{"compound": "tetragonal TiPt5Si", "space_group": "P4/mmm, #123", "method": "DFT (r2SCAN)", "shear modulus [GPa]": 104, "Young's modulus [GPa]": 273, "Poisson ratio": 0.31, "density [g/cm³]": 16.4, "hydrostatic bulk modulus [GPa]": 246, "universal anisotropy index": 0.23}
{"compound": "YAuS2", "space_group": "Pnma", "method": "DFT (r2SCAN)", "energy above hull [meV/atom]": 32, "cohesive energy [eV/atom]": 4.88, "density [g/cm³]": 6.05, "formation energy with spin-orbit coupling [eV/atom]": -1.506}
{"compound": "FeCoSn", "space_group": "P3m1", "method": "WC", "remark": "doubtful: it includes the strain energy of another functional's geometry", "formation energy [eV per atom]": 0.10}
{"compound": "crystalline Mo on top of amorphous Al2O3", "method": "r2SCAN with HSE06 band edges", "remark": "a learned potential made the glass; doubtful", "hole barrier [eV]": 4.163}
{"compound": "trigonal Sn3Ge8Pb", "space_group": "P3m1, #156", "system": "(11-20) in-plane biaxial strain of -1.5%", "method": "DFT (PBEsol)", "calculated band gap [eV]": 0.00}
{"compound": "tetragonal MnFe2Ni(100) slab", "space_group": "I4/mmm, #139", "system": "3.5 Å thick", "method": "DFT (r2SCAN)", "remark": "doubtful: it includes the strain energy of another functional's geometry", "surface energy [J/m²]": 1.67}
{"compound": "monoclinic Sb3Te2S8", "space_group": "C2/m, #12", "method": "r2SCAN+rVV10", "density [g/cm³]": 4.22, "energy above competing phases [meV/atom]": 124, "cohesive energy [eV/atom]": 2.98, "states at Fermi level [per eV per atom]": 0.16}
{"compound": "monoclinic Na4CeO4", "space_group": "C2/m, #12", "method": "DFT (r2SCAN)", "electron effective mass [electron masses]": 25.00}